{"compound": "EuReH9", "space_group": "#63", "method": "r2SCAN shifted to the HSE06 gap", "n (E ∥ a, λ = 589 nm)": 2.13, "n (E ∥ b, λ = 589 nm)": 2.12, "refractive index nc at 589 nm": 2.25}
{"compound": "CaBi2O4", "space_group": "R-3m", "method": "r2SCAN+rVV10 shifted to the HSE06 gap", "real part of the refractive index at 589 nm with the electric field perpendicular to c": 2.28, "refractive index nc at 589 nm": 2.16}
{"compound": "TlFeF6", "space_group": "#163", "method": "r2SCAN+U shifted to the HSE06 gap", "real part of the refractive index at 589 nm with the electric field perpendicular to c": 1.64, "refractive index nc at 589 nm": 1.67}
{"compound": "RbWSbO6", "space_group": "#46", "method": "r2SCAN shifted to the HSE06 gap", "n (E ∥ a, λ = 589 nm)": 1.98, "n (E ∥ b, λ = 589 nm)": 2.02, "refractive index nc at 589 nm": 1.99}
{"compound": "LaGdH2Cl4", "space_group": "P-6m2", "method": "r2SCAN+rVV10 shifted to the HSE06 gap", "real part of the refractive index at 589 nm with the electric field perpendicular to c": 1.96, "refractive index nc at 589 nm": 1.83}
{"compound": "VN", "space_group": "#109", "method": "r2SCAN shifted to the HSE06 gap", "real part of the refractive index at 589 nm with the electric field perpendicular to c": 3.61, "refractive index nc at 589 nm": 4.78}
{"compound": "K3Nd2SmSe6", "space_group": "#12", "method": "r2SCAN+rVV10 shifted to the HSE06 gap", "RI (λ = 589 nm, ⊥ ab plane)": 2.32, "n (E ∥ b, λ = 589 nm)": 2.52, "n (E ∥ a, λ = 589 nm)": 2.52}
{"compound": "CsLiThTe3", "space_group": "#63", "method": "r2SCAN+rVV10 shifted to the HSE06 gap", "n (E ∥ a, λ = 589 nm)": 2.98, "n (E ∥ b, λ = 589 nm)": 2.60, "refractive index nc at 589 nm": 2.87}
{"compound": "RbY2InSe4", "space_group": "P-6m2", "method": "r2SCAN+rVV10 shifted to the HSE06 gap", "real part of the refractive index at 589 nm with the electric field perpendicular to c": 2.76, "refractive index nc at 589 nm": 2.81}
{"compound": "PbDyAgCl6", "space_group": "#163", "method": "r2SCAN+rVV10 shifted to the HSE06 gap", "real part of the refractive index at 589 nm with the electric field perpendicular to c": 1.96, "refractive index nc at 589 nm": 1.95}
{"compound": "C9H14Br4", "space_group": "#2", "method": "r2SCAN+rVV10 shifted to the HSE06 gap", "589 nm refractive index for polarization 23° off the c-axis": 1.75, "index of refraction at 32° to the b-axis for a wavelength of 589 nm": 1.77, "refractive index at 589 nm in a direction 33° from the a axis": 1.80}
{"compound": "Ca3CePu2N6", "space_group": "#12", "method": "r2SCAN shifted to the HSE06 gap", "589 nm refractive index for polarization 37° off the c-axis": 3.06, "refractive index at 589 nm in a direction 24° from the a axis": 2.80, "n (E ∥ b, λ = 589 nm)": 3.76}
{"compound": "Ba4Sn3VO12", "space_group": "#139", "method": "r2SCAN+U shifted to the HSE06 gap", "real part of the refractive index at 589 nm with the electric field perpendicular to c": 2.06, "refractive index nc at 589 nm": 2.11}
{"compound": "CaFe2O4-type BaLa2O4", "method": "r2SCAN shifted to the HSE06 gap", "n (E ∥ a, λ = 589 nm)": 2.02, "n (E ∥ b, λ = 589 nm)": 2.05, "refractive index nc at 589 nm": 2.04}
{"compound": "BaSr2V2O8", "space_group": "#166", "method": "r2SCAN shifted to the HSE06 gap", "real part of the refractive index at 589 nm with the electric field perpendicular to c": 1.99, "refractive index nc at 589 nm": 2.02}
{"compound": "ordered Mg0.5Cd0.5Br2", "space_group": "#12", "method": "r2SCAN+rVV10 shifted to the HSE06 gap", "refractive index at 589 nm nearly normal to the bc plane": 1.94, "n (E ∥ b, λ = 589 nm)": 1.97, "589 nm refractive index for polarization 5° off the c-axis": 1.98}
{"compound": "NaLaS2", "space_group": "R-3m", "method": "r2SCAN+rVV10 shifted to the HSE06 gap", "real part of the refractive index at 589 nm with the electric field perpendicular to c": 2.38, "refractive index nc at 589 nm": 2.24}
{"compound": "RaCmCl5", "space_group": "#15", "method": "r2SCAN+rVV10 shifted to the HSE06 gap", "589 nm refractive index for polarization 42° off the c-axis": 1.85, "refractive index at 589 nm in a direction 45° from the a axis": 1.88, "n (E ∥ b, λ = 589 nm)": 1.89}
{"compound": "Ba2CaNpO6", "space_group": "P21/c", "method": "r2SCAN shifted to the HSE06 gap", "n (E ∥ b, λ = 589 nm)": 1.98, "principal refractive index at 589 nm (axis nearly normal to the ab plane)": 1.98, "refractive index at 589 nm in a direction 9° from the a axis": 1.99}
{"compound": "Rb2HgPb", "space_group": "#63", "method": "r2SCAN shifted to the HSE06 gap with spin–orbit coupling", "n (E ∥ a, λ = 589 nm)": 2.07, "n (E ∥ b, λ = 589 nm)": 3.64, "refractive index nc at 589 nm": 3.20}
{"compound": "C12H16N2O12", "space_group": "P-1", "method": "r2SCAN+rVV10 shifted to the HSE06 gap", "refractive index at 589 nm in a direction 48° from the a axis": 1.50, "589 nm refractive index for polarization 38° off the c-axis": 1.70, "index of refraction at 30° to the b-axis for a wavelength of 589 nm": 1.75}
{"compound": "Hg2P2O7·2H2O", "space_group": "#2", "method": "r2SCAN shifted to the HSE06 gap", "refractive index at 589 nm in a direction 34° from the a axis": 1.74, "index of refraction at 51° to the b-axis for a wavelength of 589 nm": 1.76, "principal refractive index at 589 nm (axis nearly normal to the ab plane)": 1.79}
{"compound": "Cu2MnSiS4", "space_group": "#31", "method": "r2SCAN shifted to the HSE06 gap", "n (E ∥ a, λ = 589 nm)": 2.56, "n (E ∥ b, λ = 589 nm)": 2.62, "refractive index nc at 589 nm": 2.65}
{"compound": "KPbBrF2", "space_group": "#63", "method": "r2SCAN shifted to the HSE06 gap with spin–orbit coupling", "n (E ∥ a, λ = 589 nm)": 1.90, "n (E ∥ b, λ = 589 nm)": 1.85, "refractive index nc at 589 nm": 1.89}
{"compound": "CsCoMnCl6", "space_group": "#5", "method": "r2SCAN+U+rVV10 shifted to the HSE06 gap", "589 nm refractive index for polarization 16° off the c-axis": 1.89, "refractive index at 589 nm in a direction 18° from the a axis": 2.19, "n (E ∥ b, λ = 589 nm)": 2.34}
{"compound": "La3YO6", "space_group": "R-3", "method": "r2SCAN shifted to the HSE06 gap", "real part of the refractive index at 589 nm with the electric field perpendicular to c": 1.97, "refractive index nc at 589 nm": 1.96}
{"compound": "C22H24N4O4Zn", "space_group": "#2", "method": "r2SCAN+rVV10 shifted to the HSE06 gap", "index of refraction at 35° to the b-axis for a wavelength of 589 nm": 1.62, "589 nm refractive index for polarization 12° off the c-axis": 1.83, "refractive index at 589 nm in a direction 27° from the a axis": 2.17}
{"compound": "Ca3Cr3(PO4)4", "space_group": "#2", "method": "r2SCAN+U shifted to the HSE06 gap", "index of refraction at 57° to the b-axis for a wavelength of 589 nm": 1.67, "589 nm refractive index for polarization 23° off the c-axis": 1.68, "refractive index at 589 nm in a direction 18° from the a axis": 1.68}
{"compound": "W2(HPO4)3(PO4)", "space_group": "#1", "method": "r2SCAN+U shifted to the HSE06 gap", "589 nm refractive index for polarization 35° off the c-axis": 1.71, "index of refraction at 36° to the b-axis for a wavelength of 589 nm": 1.87, "refractive index at 589 nm in a direction 6° from the a axis": 2.02}
{"compound": "Rb3Tl2Br5", "space_group": "C2/m", "method": "r2SCAN+rVV10 shifted to the HSE06 gap", "589 nm refractive index for polarization 41° off the c-axis": 1.87, "refractive index at 589 nm in a direction 11° from the a axis": 1.88, "n (E ∥ b, λ = 589 nm)": 1.89}
{"compound": "PbHfBr6", "space_group": "#12", "method": "r2SCAN+rVV10 shifted to the HSE06 gap", "n (E ∥ b, λ = 589 nm)": 2.11, "589 nm refractive index for polarization 20° off the c-axis": 2.26, "refractive index at 589 nm in a direction 37° from the a axis": 2.32}
{"compound": "BeMnSi2O6", "space_group": "#15", "method": "r2SCAN+U shifted to the HSE06 gap", "refractive index at 589 nm in a direction 13° from the a axis": 1.66, "n (E ∥ b, λ = 589 nm)": 1.66, "589 nm refractive index for polarization 11° off the c-axis": 1.68}